compound, space group, functional, remark, result
BaSrSn, F-43m, PET-MAD-S 1.6+D3(BJ) (machine-learned potential), -, volume of the conventional unit cell 547.2 Å³; number of atoms in the cell 12; volume per atom 45.60 Å³
NaAgAl2F8, "P21/m, #11", r²SCAN, -, volume of the conventional unit cell (24 atoms) 288.7 Å³
Cd2GeSiAs4, "P1, #1", r²SCAN, doubtful: two programs disagree under PBEsol, volume of the conventional unit cell 401.4 Å³; number of atoms in the cell 16; volume per atom 25.09 Å³
Y6FeSb2, "P-62m, #189", r²SCAN, -, volume of the conventional unit cell 248.0 Å³; number of formula units Z 1; volume per atom 27.55 Å³
L12 Au3Ni, "Pm-3m, #221", r²SCAN, -, volume of the conventional unit cell (4 atoms) 63.17 Å³
Mg30TiVO32, "P4/mmm, #123", r2SCAN+U, -, volume of the conventional unit cell 601.0 Å³; number of formula units Z 1
LiAlSi2O6, "C2/c, #15", r2SCAN+D3, -, volume of the conventional unit cell (40 atoms) 385.6 Å³
BaCaAsP, "P3m1, #156", HSE, -, volume of the conventional unit cell 120.8 Å³; number of formula units Z 1
Ta3Li2, "I4/mmm, #139", HISS, -, volume of the conventional unit cell 174.7 Å³; number of atoms in the cell 10
Pb2NCl, "R-3m, #166", GGA-PBE, -, "volume of the conventional unit cell (hexagonal axes, 12 atoms) 276.9 Å³; volume per atom 23.07 Å³"
Ta5Nb3N8, "Amm2, #38", WC, -, volume of the conventional unit cell 337.5 Å³; number of formula units Z 2
Cu2Cd3P10, R3m, r²SCAN, -, "volume of the conventional unit cell (hexagonal axes, Z = 3) 869.8 Å³"
Ni4Bi3PTe4, P3m1, rVV10, -, volume of the conventional unit cell (Z = 1) 289.0 Å³
Bi4O4BrCl3, "I4mm, #107", PBE+D3(BJ), -, volume of the conventional unit cell 462.1 Å³; number of formula units Z 2; volume per atom 19.26 Å³
ScRuAl, Cmcm, r²SCAN, -, volume of the conventional unit cell 398.4 Å³; number of atoms in the cell 24; volume per atom 16.60 Å³
TiVO4, "I-4m2, #119", PET-OMat-S (machine-learned potential), -, volume of the conventional unit cell 139.3 Å³; number of atoms in the cell 12
Pd2NiSb6, P-31m, MACE-MPA-0 (machine-learned potential), -, volume of the conventional unit cell 215.9 Å³; number of formula units Z 1; volume per atom 23.99 Å³
Sc5O2, "C2/c, #15", r²SCAN, -, volume of the conventional unit cell 467.6 Å³; number of formula units Z 4
RbGaH, C2/m, SevenNet-l3i5+D3(BJ) (machine-learned potential), -, volume of the conventional unit cell 275.5 Å³; number of formula units Z 4; volume per atom 22.96 Å³
SnHf2N4, "Imma, #74", PET-MAD-S 1.6 (machine-learned potential), -, volume of the conventional unit cell 367.2 Å³; number of atoms in the cell 28
Na2CrO4, Cmcm, GGA-PBEsol, -, volume of the conventional unit cell (Z = 4) 383.1 Å³
SrGaBi2, "P4/mmm, #123", r²SCAN, -, volume of the conventional unit cell 119.0 Å³; number of atoms in the cell 4; volume per atom 29.74 Å³
Cr2FeGa, "Immm, #71", SevenNet-0 (machine-learned potential), -, volume of the conventional unit cell 93.78 Å³; number of formula units Z 2
Mg2CoNb2O8, "C2/c, #15", r2SCAN+U, -, volume of the conventional unit cell (Z = 4) 576.2 Å³; volume per atom 11.08 Å³